Simulation summary

When Ti-site Hf in Ag4TiTe4 (space group #121) (1 out of 4) is calculated with r²SCAN, the length of lattice vector a is 6.464 angstrom, the unit-cell edge length c is 12.77 angstrom, the mean dopant–neighbour distance over the 4 closest atoms is 2.767 angstrom and the change in cell volume per atom is 0.812 %. We ran PBEsol on Pb3SnS4 (space group #221) and found that its length of lattice vector a is 5.867 angstrom, its crystallographic density D_x is 7.142 g/cm3 and its mean nearest-neighbour (NN) spacing is 2.933 angstrom. When VFe4AlSi2 (space group #160) (-0.8% [0001] uniaxial strain) is calculated with r²SCAN, the length of lattice vector a is 3.933 angstrom, the unit-cell edge length c is 38.27 angstrom, the crystallographic density D_x is 6.948 g/cm3, the mean nearest-neighbour (NN) spacing is 2.345 angstrom, the smallest first-neighbour distance of iron is 2.300 angstrom and the maximum distance from Fe to its first-shell neighbors is 2.834 angstrom. We ran r²SCAN on Ta-site vanadium (site 2 of 2) in Ta4GaGeC2 (space group #187) (1 out of 16) and found that its length of lattice vector a is 3.169 angstrom, its unit-cell edge length c is 12.90 angstrom, its mean dopant–neighbour distance over the 3 closest atoms is 2.089 angstrom and its change in cell volume per atom is -0.921 %.